First-principles data

compound, symmetry, system, theory, remark, HSE06-calculated hole mass mh along the highest-mass direction [m_e]
Cd7Ga3Sb3S7, Pmm2, carriers: holes, hybrid DFT (HSE06), or more, 50